Crystal, Symmetry, System, Theory, Remark, Substitution energy E_sub [eV]
WGe2, I4/mmm, "Cu substituting for Ge, 1 in 18", PBEsol, -, 0.6
trigonal Cd3Zn3Se2Te4, "P3m1, #156", "Hg_Cd (site 1 of 3), site fraction 1/12", PBEsol, -, 0.6
tetragonal Cu2InGaTe4, "I-42m, #121", "Al_In, site fraction 1/4", rev-vdW-DF2, doubtful: it includes the strain energy of another functional's geometry, -0.3
monoclinic HfS3, "P2_1/m, #11", "C_S (site 2 of 3), site fraction 1/24", r2SCAN, doubtful: it includes the strain energy of another functional's geometry, 4.0
monoclinic Au7Ag5, "C2/m, #12", "Pb_Ag (next to 5 Ag and 7 Au), site fraction 1/15", r2SCAN+SOC, doubtful: it includes the strain energy of another functional's geometry, 0.7
rhombohedral Ti2W2C3, "R3m, #160", "Nb_Ti (3-fold site), site fraction 1/8", vdW-DF3-opt1, doubtful: it includes the strain energy of another functional's geometry, 0.3
BaSrPtGe, R3m, "Al substituting for Ge, 1 in 7", mBEEF, doubtful: it includes the strain energy of another functional's geometry, 0.4
orthorhombic CaRhIn4, "Pmma, #51", "Sn_In (next to 2 Ca, 8 In and 2 Rh), site fraction 1/16", SevenNet-l3i5 (machine-learned potential), -, 0.0
In3GaBi4, P-43m, "Ge substituting for Ga, 1 in 4", LDA, doubtful: it includes the strain energy of another functional's geometry, 0.3
monoclinic Sc5S6, "C2/m, #12", "Mo_Sc (site 3 of 3), site fraction 1/15", r2SCAN+rVV10, -, 4.3
cubic TaFe, "Pm-3m, #221", "Nb_Ta, site fraction 1/16", PBEsol, -, 0.2
cuprite (Cu2O), -, "Cr_Cu, site fraction 1/16", r2SCAN, -, -0.4
2H-CuAlO2, "P6_3/mmc, #194", "Co_Cu, site fraction 1/8", r2SCAN+rVV10, "doubtful: the run may have ended in a false, metastable or unconverged electronic or spin state", 0.9
tetragonal AgCuSb, "P4/nmm, #129", "As_Sb, site fraction 1/8", r2SCAN+SOC, doubtful: it includes the strain energy of another functional's geometry, 0.1
monoclinic Li2YScSe4, "P2/m, #10", "Hf_Sc, site fraction 1/4", PBEsol, -, 1.3
tetragonal Mg2Pt9Ag, "P4/mmm, #123", "Sn_Mg, site fraction 1/8", r2SCAN, -, 1.1
hexagonal SnSSe, "P6_3mc, #186", "Ga_Sn, site fraction 1/8", r2SCAN+rVV10, -, 0.7
orthorhombic Hf3AlN, "Cmcm, #63", "Cd_Al, site fraction 1/6", MACE-MPA-0 (machine-learned potential), -, 1.0